{"formula": "amorphous Ge42As28Se30", "xc": "r²SCAN+rVV10", "remark": "a learned potential made the glass; this method failed its lab check; its conductivities tend to be low", "κ_AF(600 K) [W/mK]": 0.219}
{"formula": "C22H22O4", "sg": "P-1", "xc": "r²SCAN+rVV10", "B/G ratio": 2.59, "longitudinal speed of sound [km/s]": 3.90, "shear wave velocity [km/s]": 1.97, "average sound speed v_avg [km/s]": 2.21, "Debye temperature θ_D [K]": 319, "minimum lattice thermal conductivity [W/mK]": 1.0}
{"formula": "CaLa2Pd4As4", "sg": "Pmmm", "xc": "r2SCAN", "unscreened free-carrier plasma energy ħω_p [eV]": 2.33, "minimum unscreened plasma energy over polarizations [eV]": 2.07, "lowest bulk plasmon energy [eV]": 13.56, "solar-weighted absorptance of an optically thick sample [%]": 54, "visible light transmission (VLT) through a 10 nm film [%]": 34, "width of the hyperbolic region [eV]": 0.00}
{"formula": "AlP(111)B (F-43m)/Te2O5(100) (P2_1), lattice match 3", "xc": "r²SCAN+rVV10", "work of separation per unit area [J/m²]": 2.52, "shortest interatomic distance across the interface [angstrom]": 1.62, "interface dipole potential [eV]": -2.03}
{"formula": "Si0.73Y0.27O1.243N0.414 glass", "xc": "r2SCAN", "remark": "a learned potential made the glass", "formation energy E_f [eV atom⁻¹]": -2.630}
{"formula": "BiSc2RuO8", "sg": "Cmmm", "xc": "r2SCAN", "stiffness coefficient c44 [GPa]": 54.4, "stiffness coefficient c55 [GPa]": 103, "stiffness coefficient c66 [GPa]": 31.2}
{"formula": "Pt2Cu3Al2 (11-20)", "sg": "R3m", "case": "5.5 Å film", "xc": "PET-OMAD-S (machine-learned potential)", "surface energy γ [J/m²]": 1.69}
{"formula": "Sc2GaS4", "sg": "R-3m", "case": "(02-27) surface", "xc": "r2SCAN", "surface energy γ [J/m²]": 0.42}
{"formula": "TlFe(PO4)2", "sg": "I-4m2", "xc": "HSE06", "magnitude of the largest Fe magnetic moment within atomic spheres [μB]": 4.21}
{"formula": "La2ScTiO6", "sg": "P2_1/c", "xc": "r²SCAN+U", "θ_CW [K]": 0.98}
{"formula": "LiC(011) (Immm)/BaSnO3(100) (Pm-3m), lattice match 2", "xc": "r²SCAN+rVV10", "work of separation per unit area [J/m²]": 1.55, "shortest interatomic distance across the interface [angstrom]": 1.95, "interface dipole potential [eV]": -0.475}
{"formula": "6H-SiC(0001) with an Ag3In overlayer", "xc": "r²SCAN with HSE06 band edges", "remark": "this method failed its lab check", "barrier height Φ_Bn [eV]": 1.13, "barrier height Φ_Bp [eV]": 1.78}
{"formula": "LuIr2(111) (Fd-3m)/ZrSe2(0001) (P-3m1)", "xc": "r²SCAN+rVV10", "remark": "this method failed a lab check: work of separation", "work of separation per unit area [J/m²]": 1.52}
{"formula": "HgZn4Te5", "sg": "R3m", "xc": "LDA", "ΔH_f [eV atom⁻¹]": -0.18}
{"formula": "K2SiF6(111) (Fm-3m) contacted by ScAl3(111) (Pm-3m)", "xc": "r²SCAN+rVV10 with HSE06 band edges", "remark": "this method failed a lab check: a barrier's change between two metals on one substrate", "barrier height Φ_Bn [eV]": 4.11, "barrier height Φ_Bp [eV]": 6.09}
{"formula": "Sr2Au3Sn5", "sg": "Ibam", "xc": "r2SCAN", "average Bader volume of Sr [Å^3]": 21.0, "average Bader volume of Au [Å^3]": 29.2, "average Bader volume of Sn [Å^3]": 26.7}
{"formula": "K4LiSn2N3", "sg": "P2_12_12_1", "xc": "r2SCAN", "ρ [g cm⁻³]": 2.67, "energy relative to the most stable decomposition products [meV/atom]": 46, "cohesive energy (E_coh) [eV atom⁻¹]": 2.83}
{"formula": "K2Os3O5Cl7", "sg": "C2/c", "case": "189Os Mössbauer spectroscopy", "xc": "r2SCAN", "average isomer shift relative to a ¹⁸⁹Ir source [mm/s]": 0.15}
{"formula": "RbGaGe", "sg": "P63/mmc", "xc": "PBEsol", "lowest zone-center optical phonon frequency (negative if imaginary) [cm-1]": 39.23}
{"formula": "amorphous As24Si13Ge11.5Se51.5", "xc": "a learned potential", "mass density [g cm⁻³]": 3.853, "number density (ρ_N) [atoms/nm³]": 32.84, "average coordination number Z": 2.736}
{"formula": "CsCuZrSe3", "sg": "Cmcm", "case": "free holes", "xc": "r²SCAN + spin-orbit coupling", "remark": "The undoped crystal's own electrons and holes change the coefficient by 10 μV/K or more up to 10¹⁹ per cm³ at 600 K and up to 10¹⁹ at 900 K, and the second set's often at heavier doping and lower temperature too. Those values hang on the gap, and on giving electrons and holes the same relaxation time. r2SCAN usually makes a gap too narrow. HSE06 gives these bands a gap of 0.95 eV", "S at carrier concentration 1e+19 cm⁻³ and T = 900 K [μV/K]": 157, "S at carrier concentration 1e+20 cm⁻³ and T = 900 K [μV/K]": 199, "S at carrier concentration 1e+21 cm⁻³ and T = 900 K [μV/K]": 63}
{"formula": "HfCo2Ir", "sg": "P4/mmm", "xc": "r2SCAN", "remark": "With all its spins parallel, the crystal lies 12 meV per spin above this order in r2SCAN, which is far less than in the model. So its spins don't follow the model, and none of these values can be relied on", "Néel point [K]": 757, "T_MF [K]": 983, "θ_CW [K]": 721, "energy width of the spin-wave spectrum [meV]": 557, "maximum magnon propagation speed [km/s]": 54}
{"formula": "BaTiN2", "sg": "P4/nmm", "xc": "r²SCAN+rVV10", "net spin moment [μB/atom]": 0.00}
{"formula": "C6BrI2N3O6", "sg": "C2", "xc": "rVV10", "volume per atom [Å³ per atom]": 18.0}
{"formula": "ZnAl2S4", "sg": "Fd-3m", "xc": "r²SCAN shifted to the HSE06 gap", "refractive index in the long-wavelength limit": 2.40, "ion-clamped dielectric constant": 5.74, "n(589 nm)": 2.48, "ν_d": 23, "direct absorption onset at α = 1 μm⁻¹ [eV]": 3.65, "calculated absorption edge offset above E_g [eV]": 0.21}
{"formula": "Tl3AsO4 (13-40)", "sg": "P6_3", "case": "top layer a half-occupied layer of Tl2O2, then 2 Tl, AsO3, a half-occupied layer of Tl2O2 and 2 Tl", "xc": "r2SCAN", "tensile surface stress τ averaged over in-plane directions [N/m]": 0.1}
{"formula": "Ba2Pt4CuSb3", "sg": "P-4m2", "xc": "r2SCAN", "plasma energy ħω_p [eV]": 3.98, "rms band velocity at the Fermi level [×10⁵ m/s]": 5.75, "ρ·λ [×10⁻¹⁶ Ω m²]": 18.5, "lowest plasma frequency ω_p [eV]": 2.92, "maximum plasma frequency [eV]": 4.41, "ρ × λ (best axis) [×10⁻¹⁶ Ω m²]": 15.1}
{"formula": "LaNb2N3", "sg": "Immm", "xc": "r2SCAN", "interband contribution to ε_2 at 0.5 eV": 20, "interband contribution to ε_2 at 0.75 eV": 40, "interband contribution to ε_2 at 1 eV": 18, "interband contribution to ε_2 at 1.25 eV": 16, "interband contribution to ε_2 at 1.5 eV": 16, "interband contribution to ε_2 at 2 eV": 17}
{"formula": "CaYAu2", "sg": "P4/mmm", "xc": "r2SCAN", "width of the hyperbolic region [eV]": 0.00, "avg. Im ε_inter for λ from 800 to 2500 nm": 14}
{"formula": "Fe4Ir (210)", "sg": "I4/m", "xc": "r2SCAN", "surface energy γ [J/m²]": 2.63}
{"formula": "Ag2MnSnTe4", "sg": "Pmn21", "case": "119Sn Mössbauer spectrum", "xc": "r²SCAN+rVV10", "Sn Mössbauer shift δ (w.r.t. CaSnO3 or SnO2) [mm/s]": 1.93, "tin quadrupole splitting Δ [mm/s]": -0.14, "V_zz at the Sn nucleus [×10²¹ V/m²]": 1.58, "EFG asymmetry parameter η at the Sn site": 0.71}
{"formula": "ZnSe–Zn0.875Hg0.125Se heterointerface, pseudomorphic on ZnSe(110)", "xc": "HSE06 + spin-orbit coupling", "conduction band lineup (Zn0.875Hg0.125Se measured from ZnSe) [eV]": -0.280, "valence band lineup (ZnSe measured from Zn0.875Hg0.125Se) [eV]": -0.193, "calculated energy gap of ZnSe [eV]": 2.323, "calculated energy gap of Zn0.875Hg0.125Se [eV]": 1.851}